DFT results

Zr4W2Ga3C3 in C2/c; r2SCAN; formation energy -0.65 eV per atom
Hf3ZrN2S2 in P3m1; WC (remark: doubtful: it includes the strain energy of another functional's geometry); formation energy -1.70 eV per atom